r2SCAN with HSE06 band edges run on CuAlSeS (I212121), F on S's site finished: ZPL energy for hole capture by the -1 charge state = 1.75 eV, lattice reorganization energy λ (h⁺ capture, initial q = -1) = 0.44 eV, mean phonon energy of the q → q + 1 hole-capture transition with q = -1 = 26 meV, Huang–Rhys factor (lower bound) for hole capture in the -1 charge state = 16.7, classical NMP hole-capture barrier (initial charge state -1) = 0.99 eV, PL peak position for radiative hole capture by the -1 charge state = 1.31 eV
r2SCAN with HSE06 band edges run on S2 Sn1 (Fd-3m, #227), S_{i} center (remark: further charges may be stable) finished: 0–0 transition energy for electron capture starting from charge state +1 = 1.15 eV, Franck–Condon shift for electron capture at charge +1 = 0.46 eV, average vibrational quantum for electron capture by a centre of charge +1 = 27 meV, lower bound on the HR factor for electron capture at charge +1 = 17.4, classical energy barrier to non-radiative electron capture by the defect in charge state +1 = 0.25 eV, emission maximum assuming radiative electron capture by a center of charge +1 = 0.69 eV
HSE run on cuprite Cu2O, Zn_{Cu} center finished: ZPL energy for hole capture by the 0 charge state = 1.35 eV, lattice reorganization energy λ (h⁺ capture, initial q = 0) = 0.29 eV, mean phonon energy of the q → q + 1 hole-capture transition with q = 0 = 43 meV, classical NMP hole-capture barrier (initial charge state 0) = 0.98 eV, PL peak position for radiative hole capture by the 0 charge state = 1.06 eV, emission FWHM at room temperature for hole capture in charge state 0 = 0.32 eV
r2SCAN+rVV10 with HSE06 band edges run on Mo1 Se16 W7 (P-6m2, #187), V_{Se} center, crystallographic site 6n, (x, y, z) = (0.5, 0.5, 0.37) finished: ZPL energy for hole capture by the -1 charge state = 1.02 eV, lattice reorganization energy λ (h⁺ capture, initial q = -1) = 0.11 eV, mean phonon energy of the q → q + 1 hole-capture transition with q = -1 = 18 meV, Huang–Rhys factor (lower bound) for hole capture in the -1 charge state = 5.8, classical NMP hole-capture barrier (initial charge state -1) = 1.98 eV, PL peak position for radiative hole capture by the -1 charge state = 0.91 eV
r2SCAN with HSE06 band edges run on SrZn2As2 (P-3m1), O on As's site finished: ZPL energy for hole capture by the 0 charge state = 0.95 eV, lattice reorganization energy λ (h⁺ capture, initial q = 0) = 0.64 eV, mean phonon energy of the q → q + 1 hole-capture transition with q = 0 = 18 meV, Huang–Rhys factor (lower bound) for hole capture in the 0 charge state = 36.6, classical NMP hole-capture barrier (initial charge state 0) = 0.04 eV
r2SCAN with HSE06 band edges run on Cl1 Dy1 Mo1 O4 (C2/m, #12), N_{O} center, on the 8j site with fractional coordinates 0.2, 0.31, 0.15 finished: 0–0 transition energy for electron capture starting from charge state 0 = 2.26 eV, Franck–Condon shift for electron capture at charge 0 = 0.80 eV, average vibrational quantum for electron capture by a centre of charge 0 = 70 meV, lower bound on the HR factor for electron capture at charge 0 = 11.4, classical energy barrier to non-radiative electron capture by the defect in charge state 0 = 0.67 eV, emission maximum assuming radiative electron capture by a center of charge 0 = 1.46 eV
r2SCAN with HSE06 band edges run on Mg1 O3 Zn2 (Imm2, #44), V_{Mg} center (remark: further charges may be stable) finished: 0–0 transition energy for electron capture starting from charge state -1 = 1.04 eV, Franck–Condon shift for electron capture at charge -1 = 0.64 eV, average vibrational quantum for electron capture by a centre of charge -1 = 52 meV, lower bound on the HR factor for electron capture at charge -1 = 12.3, classical energy barrier to non-radiative electron capture by the defect in charge state -1 = 0.06 eV
r2SCAN with HSE06 band edges run on Al1 B1 Ba1 F2 O3 (P-62c, #190), Eu_{Ba} center (remark: further charges may be stable) finished: 0–0 transition energy for electron capture starting from charge state +1 = 5.48 eV, Franck–Condon shift for electron capture at charge +1 = 1.07 eV, average vibrational quantum for electron capture by a centre of charge +1 = 58 meV, lower bound on the HR factor for electron capture at charge +1 = 18.4, classical energy barrier to non-radiative electron capture by the defect in charge state +1 = 4.52 eV, emission maximum assuming radiative electron capture by a center of charge +1 = 4.41 eV
r2SCAN with HSE06 band edges run on Cd1 Mg1 P4 Si2 (I-4, #82), O_{P} center finished: ZPL energy for hole capture by the 0 charge state = 1.25 eV, lattice reorganization energy λ (h⁺ capture, initial q = 0) = 0.55 eV, mean phonon energy of the q → q + 1 hole-capture transition with q = 0 = 27 meV, classical NMP hole-capture barrier (initial charge state 0) = 0.23 eV, PL peak position for radiative hole capture by the 0 charge state = 0.71 eV, emission FWHM at room temperature for hole capture in charge state 0 = 0.41 eV
r2SCAN with HSE06 band edges run on Li2 O13 Ti6 (C2/m, #12), V_{Ti} center, site multiplicity 4, Wyckoff letter i, coordinates 0.23, 0, 0.77 (remark: further charges may be stable) finished: 0–0 transition energy for electron capture starting from charge state -1 = 2.35 eV, Franck–Condon shift for electron capture at charge -1 = 1.47 eV, average vibrational quantum for electron capture by a centre of charge -1 = 81 meV, lower bound on the HR factor for electron capture at charge -1 = 18.3, classical energy barrier to non-radiative electron capture by the defect in charge state -1 = 0.13 eV, emission maximum assuming radiative electron capture by a center of charge -1 = 0.88 eV
DD-RSH-CAM run on α-AgGaO2 (R-3m, #166), Ag_{Ga} center finished: ZPL energy for hole capture by the -1 charge state = 1.72 eV, lattice reorganization energy λ (h⁺ capture, initial q = -1) = 0.72 eV, mean phonon energy of the q → q + 1 hole-capture transition with q = -1 = 47 meV, Huang–Rhys factor (lower bound) for hole capture in the -1 charge state = 15.4, classical NMP hole-capture barrier (initial charge state -1) = 0.35 eV, PL peak position for radiative hole capture by the -1 charge state = 1.00 eV
r2SCAN with HSE06 band edges run on O6 Sc1 Y3 (R-3, #148), Mg_{Sc} center, Wyckoff position 3a (0, 0, 0) finished: 0–0 transition energy for electron capture starting from charge state 0 = 5.16 eV, Franck–Condon shift for electron capture at charge 0 = 1.13 eV, average vibrational quantum for electron capture by a centre of charge 0 = 56 meV, lower bound on the HR factor for electron capture at charge 0 = 20.4, classical energy barrier to non-radiative electron capture by the defect in charge state 0 = 3.58 eV, emission maximum assuming radiative electron capture by a center of charge 0 = 4.03 eV
r2SCAN with HSE06 band edges run on Mg2OSe (Pmmn), Mg vacancy, site 2a at 0.25 0.25 0.17 (remark: further charges may be stable) finished: 0–0 transition energy for electron capture starting from charge state -1 = 2.77 eV
r2SCAN with HSE06 band edges run on Ba1 O5 Ti2 (Pnma, #62), O_{i} center finished: ZPL energy for hole capture by the -2 charge state = 2.69 eV, lattice reorganization energy λ (h⁺ capture, initial q = -2) = 1.33 eV, mean phonon energy of the q → q + 1 hole-capture transition with q = -2 = 51 meV, Huang–Rhys factor (lower bound) for hole capture in the -2 charge state = 26.2, classical NMP hole-capture barrier (initial charge state -2) = 0.35 eV, PL peak position for radiative hole capture by the -2 charge state = 1.36 eV
r2SCAN with HSE06 band edges run on Ga1 O5 Sr1 Ta1 (C2/c, #15), V_{O} center, site (0.2, 0.44, 0.91), multiplicity 8, Wyckoff letter f (remark: further charges may be stable) finished: ZPL energy for hole capture by the 0 charge state = 2.96 eV, lattice reorganization energy λ (h⁺ capture, initial q = 0) = 1.34 eV, mean phonon energy of the q → q + 1 hole-capture transition with q = 0 = 54 meV, Huang–Rhys factor (lower bound) for hole capture in the 0 charge state = 25.1, classical NMP hole-capture barrier (initial charge state 0) = 0.49 eV, PL peak position for radiative hole capture by the 0 charge state = 1.62 eV
r2SCAN with HSE06 band edges run on 4H-SiC, Bi_{C} center, 2b site (1/3, 2/3, 0.44) finished: ZPL energy for hole capture by the 0 charge state = 2.91 eV, lattice reorganization energy λ (h⁺ capture, initial q = 0) = 0.20 eV, mean phonon energy of the q → q + 1 hole-capture transition with q = 0 = 74 meV, Huang–Rhys factor (lower bound) for hole capture in the 0 charge state = 2.8, classical NMP hole-capture barrier (initial charge state 0) = 8.97 eV, PL peak position for radiative hole capture by the 0 charge state = 2.71 eV